cubic TiIr3(100)/cubic CdF2(111), lattice match 3 | r²SCAN+rVV10 | shortest interfacial contact distance 2.02 Å | interface dipole barrier 0.349 eV